Computed values

Calculations on CB electrons in orthorhombic BaSrMgAsP in Cmc21, orthorhombic with r2SCAN + SOC yield a (PF/τ)_max (300 K, abs(S) ≥ 100 μV/K) of 3.5 ×10¹⁰ W/(m K² s), a (PF/τ)_max (600 K, abs(S) ≥ 100 μV/K) of 10 ×10¹⁰ W/(m K² s) and a (PF/τ)_max (900 K, abs(S) ≥ 100 μV/K) of 27 ×10¹⁰ W/(m K² s).

With HSE06 + SOC, we obtain for CB electrons in triclinic SrSi7P10 in P1, triclinic a (PF/τ)_max (300 K, abs(S) ≥ 100 μV/K) of 7.9 ×10¹⁰ W/(m K² s).

Calculations on CB electrons in rhombohedral In6TeO12 in R-3, rhombohedral with HSE06 + SOC yield a (S²σ/τ)_max at room temperature of 2.0 ×10¹⁰ W/(m K² s), a (S²σ/τ)_max at T = 600 K of 5.4 ×10¹⁰ W/(m K² s) and a (S²σ/τ)_max at T = 900 K of 9.8 ×10¹⁰ W/(m K² s).

With HSE06 + SOC, we obtain for CB electrons in monoclinic Pb(OH)Cl (lead hydroxide chloride) in C2/m, monoclinic a (S²σ/τ)_max at room temperature of 6.7 ×10¹⁰ W/(m K² s), a (S²σ/τ)_max at T = 600 K of 16 ×10¹⁰ W/(m K² s) and a (S²σ/τ)_max at T = 900 K of 24 ×10¹⁰ W/(m K² s).

With r2SCAN + SOC, we obtain for positive charge carriers (holes) in tetragonal Ba3Sc2O5S in P4/mmm, tetragonal a (S²σ/τ)_max at room temperature of 8.0 ×10¹⁰ W/(m K² s), a (S²σ/τ)_max at T = 600 K of 21 ×10¹⁰ W/(m K² s) and a (S²σ/τ)_max at T = 900 K of 30 ×10¹⁰ W/(m K² s).

Calculations on CB electrons in hexagonal AlSe (aluminum monoselenide) in P63/mmc, hexagonal with HSE06 + SOC yield a (PF/τ)_max (300 K, abs(S) ≥ 100 μV/K) of 12 ×10¹⁰ W/(m K² s).

Calculations on positive charge carriers (holes) in chalcopyrite copper gallium selenide with r2SCAN + SOC (remark: The undoped crystal's own electrons and holes change the coefficient by 10 μV/K or more up to 10¹⁸ per cm³ at 600 K and up to 10¹⁹ at 900 K, and the second set's often at heavier doping and lower temperature too. Those values, of which some even have their sign reversed, hang on the gap, and on giving electrons and holes the same relaxation time. r2SCAN usually makes a gap too narrow. HSE06 gives these bands a gap of 1.30 eV) yield a (PF/τ)_max (300 K, abs(S) ≥ 100 μV/K) of 11 ×10¹⁰ W/(m K² s).

With HSE06 + SOC, we obtain for CB electrons in trigonal CaAlSiH in P3m1, trigonal a (S²σ/τ)_max at room temperature of 20 ×10¹⁰ W/(m K² s), a (S²σ/τ)_max at T = 600 K of 47 ×10¹⁰ W/(m K² s) and a (S²σ/τ)_max at T = 900 K of 77 ×10¹⁰ W/(m K² s).

Calculations on positive charge carriers (holes) in monoclinic Sr2GeO4 (strontium orthogermanate) in P21/c, monoclinic with r2SCAN + SOC (remark: The holes are so heavy that they may hop rather than move in bands, which the calculation assumes) yield a (S²σ/τ)_max at room temperature of 7.2 ×10¹⁰ W/(m K² s) and a (S²σ/τ)_max at T = 600 K of 6.5 ×10¹⁰ W/(m K² s).

Calculations on positive charge carriers (holes) in bridgmanite (magnesium metasilicate) with r2SCAN + SOC yield a (S²σ/τ)_max at room temperature of 22 ×10¹⁰ W/(m K² s), a (S²σ/τ)_max at T = 600 K of 45 ×10¹⁰ W/(m K² s) and a (S²σ/τ)_max at T = 900 K of 53 ×10¹⁰ W/(m K² s).

Calculations on CB electrons in monoclinic In3AsTe3 in Cm, monoclinic with r2SCAN + SOC (remark: The undoped crystal's own electrons and holes change the coefficient by 10 μV/K or more up to 10¹⁸ per cm³ at 300 K, up to 10¹⁹ at 600 K and up to 10¹⁹ at 900 K, and the second set's often at heavier doping and lower temperature too. Those values hang on the gap, and on giving electrons and holes the same relaxation time. r2SCAN usually makes a gap too narrow. HSE06 gives these bands a gap of 0.37 eV) yield a (PF/τ)_max (600 K, abs(S) ≥ 100 μV/K) of 2.7 ×10¹⁰ W/(m K² s).

With r2SCAN + SOC, we obtain for CB electrons in rhombohedral Bi3InTe6 in R3m, rhombohedral (remark: The undoped crystal's own electrons and holes change the coefficient by 10 μV/K or more up to 10¹⁹ per cm³ at 300 K, up to 10¹⁹ at 600 K and up to 10²⁰ at 900 K, and the second set's often at heavier doping and lower temperature too. Those values hang on the gap, and on giving electrons and holes the same relaxation time. r2SCAN usually makes a gap too narrow. HSE06 gives these bands a gap of 0.03 eV) a (PF/τ)_max (300 K, abs(S) ≥ 100 μV/K) of 1.4 ×10¹⁰ W/(m K² s).

With r2SCAN + SOC, we obtain for holes in InTa3O9 in P21/m a (S²σ/τ)_max at room temperature of 23 ×10¹⁰ W/(m K² s), a (S²σ/τ)_max at T = 600 K of 28 ×10¹⁰ W/(m K² s) and a (S²σ/τ)_max at T = 900 K of 28 ×10¹⁰ W/(m K² s).

Calculations on positive charge carriers (holes) in rhombohedral HgP2 in R3m, rhombohedral with HSE06 + SOC yield a (S²σ/τ)_max at room temperature of 62 ×10¹⁰ W/(m K² s), a (S²σ/τ)_max at T = 600 K of 150 ×10¹⁰ W/(m K² s) and a (S²σ/τ)_max at T = 900 K of 220 ×10¹⁰ W/(m K² s).

Calculations on CB electrons in hexagonal BaZnPb in P63/mmc, hexagonal with r2SCAN + SOC (remark: The undoped crystal's own electrons and holes change the coefficient by 10 μV/K or more up to 10²¹ per cm³ at 300 K, up to 10²¹ at 600 K and up to 10²¹ at 900 K, and the second set's often at heavier doping and lower temperature too. Those values hang on the overlap, and on giving electrons and holes the same relaxation time. r2SCAN can close a real gap) yield a (S²σ/τ)_max at room temperature of 7.1 ×10¹⁰ W/(m K² s), a (S²σ/τ)_max at T = 600 K of 24 ×10¹⁰ W/(m K² s) and a (S²σ/τ)_max at T = 900 K of 40 ×10¹⁰ W/(m K² s).

Calculations on positive charge carriers (holes) in dolomite-type MgSn(BO3)2 with HSE06 + SOC yield a (S²σ/τ)_max at room temperature of 42 ×10¹⁰ W/(m K² s), a (S²σ/τ)_max at T = 600 K of 59 ×10¹⁰ W/(m K² s) and a (S²σ/τ)_max at T = 900 K of 62 ×10¹⁰ W/(m K² s).

Calculations on CB electrons in L12 HoAl3 with HSE06 yield a (S²σ/τ)_max at T = 900 K of 0.023 ×10¹⁰ W/(m K² s).

Calculations on positive charge carriers (holes) in orthorhombic Sr2MgBiP in Cmc21, orthorhombic with r2SCAN + SOC (remark: The undoped crystal's own electrons and holes change the coefficient by 10 μV/K or more up to 10¹⁸ per cm³ at 900 K, and the second set's often at heavier doping and lower temperature too. Those values hang on the gap, and on giving electrons and holes the same relaxation time. r2SCAN usually makes a gap too narrow. HSE06 gives these bands a gap of 0.95 eV) yield a (S²σ/τ)_max at room temperature of 3.1 ×10¹⁰ W/(m K² s), a (S²σ/τ)_max at T = 600 K of 11 ×10¹⁰ W/(m K² s) and a (S²σ/τ)_max at T = 900 K of 20 ×10¹⁰ W/(m K² s).

Calculations on CB electrons in tetragonal AgZnPS4 in I-4, tetragonal with r2SCAN + SOC yield a (S²σ/τ)_max at room temperature of 24 ×10¹⁰ W/(m K² s), a (S²σ/τ)_max at T = 600 K of 39 ×10¹⁰ W/(m K² s) and a (S²σ/τ)_max at T = 900 K of 42 ×10¹⁰ W/(m K² s).

Calculations on CB electrons in hexagonal LiTcO4·3H2O in P63mc, hexagonal with HSE06 + SOC (remark: The electrons are so heavy that they may hop rather than move in bands, which the calculation assumes) yield a (S²σ/τ)_max at room temperature of 11 ×10¹⁰ W/(m K² s), a (S²σ/τ)_max at T = 600 K of 9.4 ×10¹⁰ W/(m K² s) and a (S²σ/τ)_max at T = 900 K of 7.7 ×10¹⁰ W/(m K² s).

Calculations on CB electrons in orthorhombic CoAsS (cobalt arsenic sulfide) in Pca21, orthorhombic with r2SCAN + SOC (remark: The undoped crystal's own electrons and holes change the coefficient by 10 μV/K or more up to 10¹⁹ per cm³ at 900 K, and the second set's often at heavier doping and lower temperature too. Those values hang on the gap, and on giving electrons and holes the same relaxation time. r2SCAN usually makes a gap too narrow. HSE06 gives these bands a gap of 1.73 eV) yield a (S²σ/τ)_max at room temperature of 25 ×10¹⁰ W/(m K² s), a (S²σ/τ)_max at T = 600 K of 63 ×10¹⁰ W/(m K² s) and a (S²σ/τ)_max at T = 900 K of 92 ×10¹⁰ W/(m K² s).

Calculations on holes in alpha-SrCN2 in Pnma with r2SCAN + SOC yield a (S²σ/τ)_max at room temperature of 14 ×10¹⁰ W/(m K² s), a (S²σ/τ)_max at T = 600 K of 42 ×10¹⁰ W/(m K² s) and a (S²σ/τ)_max at T = 900 K of 59 ×10¹⁰ W/(m K² s).

Calculations on electrons in Ag2ZnSnTeS3 in Cm with r2SCAN + SOC (remark: The undoped crystal's own electrons and holes change the coefficient by 10 μV/K or more up to 10¹⁸ per cm³ at 600 K and up to 10¹⁹ at 900 K, and the second set's often at heavier doping and lower temperature too. Those values hang on the gap, and on giving electrons and holes the same relaxation time. r2SCAN usually makes a gap too narrow. HSE06 gives these bands a gap of 0.89 eV) yield a (PF/τ)_max (300 K, abs(S) ≥ 100 μV/K) of 1.3 ×10¹⁰ W/(m K² s), a (PF/τ)_max (600 K, abs(S) ≥ 100 μV/K) of 3.9 ×10¹⁰ W/(m K² s) and a (PF/τ)_max (900 K, abs(S) ≥ 100 μV/K) of 18 ×10¹⁰ W/(m K² s).

Calculations on CB electrons in rhombohedral GeSb2Se4 in R3m, rhombohedral with r2SCAN + SOC (remark: The undoped crystal's own electrons and holes change the coefficient by 10 μV/K or more up to 10¹⁹ per cm³ at 300 K, up to 10²⁰ at 600 K and up to 10²⁰ at 900 K, and the second set's often at heavier doping and lower temperature too. Those values, of which some even have their sign reversed, hang on the gap, and on giving electrons and holes the same relaxation time. r2SCAN usually makes a gap too narrow. HSE06 gives these bands a gap of 0.08 eV) yield a (S²σ/τ)_max at room temperature of 13 ×10¹⁰ W/(m K² s), a (S²σ/τ)_max at T = 600 K of 34 ×10¹⁰ W/(m K² s) and a (S²σ/τ)_max at T = 900 K of 55 ×10¹⁰ W/(m K² s).

With r2SCAN + SOC, we obtain for CB electrons in monoclinic Y2MgPtO6 in P21/c, monoclinic a (S²σ/τ)_max at room temperature of 13 ×10¹⁰ W/(m K² s), a (S²σ/τ)_max at T = 600 K of 23 ×10¹⁰ W/(m K² s) and a (S²σ/τ)_max at T = 900 K of 24 ×10¹⁰ W/(m K² s).

With r2SCAN + SOC, we obtain for electrons in HgZnSeS in R3m (remark: The undoped crystal's own electrons and holes change the coefficient by 10 μV/K or more up to 10¹⁸ per cm³ at 900 K, and the second set's often at heavier doping and lower temperature too. Those values hang on the gap, and on giving electrons and holes the same relaxation time. r2SCAN usually makes a gap too narrow. HSE06 gives these bands a gap of 1.18 eV) a (S²σ/τ)_max at room temperature of 1.0 ×10¹⁰ W/(m K² s), a (S²σ/τ)_max at T = 600 K of 2.9 ×10¹⁰ W/(m K² s) and a (S²σ/τ)_max at T = 900 K of 5.4 ×10¹⁰ W/(m K² s).

Calculations on CB electrons in hexagonal Na2O2 (sodium peroxide) in P-62m, hexagonal with HSE06 + SOC yield a (S²σ/τ)_max at room temperature of 4.1 ×10¹⁰ W/(m K² s), a (S²σ/τ)_max at T = 600 K of 12 ×10¹⁰ W/(m K² s) and a (S²σ/τ)_max at T = 900 K of 22 ×10¹⁰ W/(m K² s).

Calculations on electrons in full-Heusler Fe2NbAl in Fm-3m with r2SCAN + SOC (remark: The undoped crystal's own electrons and holes change the coefficient by 10 μV/K or more up to 10¹⁹ per cm³ at 600 K and up to 10²⁰ at 900 K, and the second set's often at heavier doping and lower temperature too. Those values, of which some even have their sign reversed, hang on the gap, and on giving electrons and holes the same relaxation time) yield a (S²σ/τ)_max at room temperature of 49 ×10¹⁰ W/(m K² s), a (S²σ/τ)_max at T = 600 K of 91 ×10¹⁰ W/(m K² s) and a (S²σ/τ)_max at T = 900 K of 110 ×10¹⁰ W/(m K² s).

Calculations on CB electrons in orthorhombic BaSrZnAs2 in Cmc21, orthorhombic with HSE06 + SOC yield a (S²σ/τ)_max at room temperature of 5.2 ×10¹⁰ W/(m K² s), a (S²σ/τ)_max at T = 600 K of 13 ×10¹⁰ W/(m K² s) and a (S²σ/τ)_max at T = 900 K of 20 ×10¹⁰ W/(m K² s).

With r2SCAN + SOC, we obtain for positive charge carriers (holes) in brannerite-type cadmium metavanadate in C2/m, monoclinic a (S²σ/τ)_max at room temperature of 16 ×10¹⁰ W/(m K² s), a (S²σ/τ)_max at T = 600 K of 38 ×10¹⁰ W/(m K² s) and a (S²σ/τ)_max at T = 900 K of 50 ×10¹⁰ W/(m K² s).

With r2SCAN + SOC, we obtain for electrons in Ba2SnSbAs in P21/m (remark: The undoped crystal's own electrons and holes change the coefficient by 10 μV/K or more up to 10¹⁸ per cm³ at 300 K, up to 10¹⁹ at 600 K and up to 10¹⁹ at 900 K, and the second set's often at heavier doping and lower temperature too. Those values hang on the gap, and on giving electrons and holes the same relaxation time. r2SCAN usually makes a gap too narrow. HSE06 gives these bands a gap of 0.28 eV) a (PF/τ)_max (300 K, abs(S) ≥ 100 μV/K) of 3.0 ×10¹⁰ W/(m K² s), a (PF/τ)_max (600 K, abs(S) ≥ 100 μV/K) of 9.1 ×10¹⁰ W/(m K² s) and a (PF/τ)_max (900 K, abs(S) ≥ 100 μV/K) of 20 ×10¹⁰ W/(m K² s).

With HSE06 + SOC, we obtain for positive charge carriers (holes) in monoclinic Sn3TeSeS in P21/m, monoclinic a (S²σ/τ)_max at room temperature of 8.0 ×10¹⁰ W/(m K² s), a (S²σ/τ)_max at T = 600 K of 18 ×10¹⁰ W/(m K² s) and a (S²σ/τ)_max at T = 900 K of 28 ×10¹⁰ W/(m K² s).